Task: estimate the r2SCAN meta-GGA result for the (100) surface of InHf6N3 (P21/m).
Answer: work function φ 3.8 eV

Q: What does r2SCAN meta-GGA give for the (010) facet of Ir2Pt6BeSi3 (Cmmm)?
A: The work function φ is 5.1 eV.

Task: estimate the r2SCAN meta-GGA result for the (011) surface of CaIrO3 (Cmcm).
Answer: work function φ 4.9 eV

Task: estimate the r2SCAN meta-GGA result for the (21-30) facet of AlB2-type yttrium disilicide.
Answer: work function φ 4.0 eV
Experiment gives YSi2 (phase not stated) a work function of 3 eV.

Task: estimate the r2SCAN meta-GGA result for the (211) facet of BaCu3Se3 (Pm-3n).
Answer: work function φ 4.6 eV

Task: estimate the DFT (PBEsol) result for the (010) surface of MoRuGe4 (P21/m) (5.2 Å film).
Answer: work function φ 4.6 eV

Q: What does r2SCAN meta-GGA give for the (110) facet of Ba2PtO3 (Immm) (terminated by a half layer of O, with Ba2PtO2 beneath)?
A: The work function φ is 3.6 eV.

Q: What does DFT (PBEsol) give for a thin (100)-oriented layer of SrPdAuAs2 (around 9 Å in thickness, indices relative to the ordered structure's axes)?
A: The work function φ is 4.1 eV.